Ga4In4Mg (I4/mmm) by DFT (r2SCAN) => abs(CQ) for In 49.6 MHz, position of the highest-frequency peak in the indium NQR spectrum 7.83 MHz, zz component of the Ga electric-field-gradient tensor in its principal axis system 1.56 ×10²¹ V/m², EFG asymmetry parameter η at the Ga site 0.91, abs(CQ) for Ga 6.44 MHz, position of the highest-frequency peak in the gallium NQR spectrum 3.64 MHz
ordered Ba0.5Sr0.5V2N4 (P-31m) by DFT (r2SCAN) => abs(CQ) for Sr 32.3 MHz, position of the highest-frequency peak in the strontium NQR spectrum 5.38 MHz, zz component of the V electric-field-gradient tensor in its principal axis system 2.07 ×10²¹ V/m², EFG asymmetry parameter η at the V site 0.00, abs(CQ) for V 2.61 MHz, position of the highest-frequency peak in the vanadium NQR spectrum 0.559 MHz
scheelite-type lead(II) tungstate by DFT (r2SCAN) => abs(CQ) for O 1.40 MHz, position of the highest-frequency peak in the oxygen NQR spectrum 0.370 MHz
MnTaSi (Pnma) by DFT (r2SCAN) => abs(CQ) for Mn 11.6 MHz, position of the highest-frequency peak in the manganese NQR spectrum 3.30 MHz, zz component of the Si electric-field-gradient tensor in its principal axis system 0.60 ×10²¹ V/m², EFG asymmetry parameter η at the Si site 0.41
KNaAmF6 (P-1) by DFT (r2SCAN) => abs(CQ) for Na 4.23 MHz, position of the highest-frequency peak in the sodium NQR spectrum 2.16 MHz
Cu2PdSi (Cmcm) by DFT (r2SCAN) => abs(CQ) for Pd 58.3 MHz, position of the highest-frequency peak in the palladium NQR spectrum 15.8 MHz, zz component of the Si electric-field-gradient tensor in its principal axis system 3.27 ×10²¹ V/m², EFG asymmetry parameter η at the Si site 0.46
C8H20Cl4CuN2O4 (P2_1/c) by r²SCAN+rVV10 => abs(CQ) for Cu 53.6 MHz, position of the highest-frequency peak in the copper NQR spectrum 26.8 MHz
NaK2As (P6_3/mmc) by r²SCAN+rVV10 => abs(CQ) for Na 5.01 MHz, position of the highest-frequency peak in the sodium NQR spectrum 2.50 MHz, zz component of the As electric-field-gradient tensor in its principal axis system 0.34 ×10²¹ V/m², EFG asymmetry parameter η at the As site 0.00, abs(CQ) for As 2.53 MHz, position of the highest-frequency peak in the arsenic NQR spectrum 1.27 MHz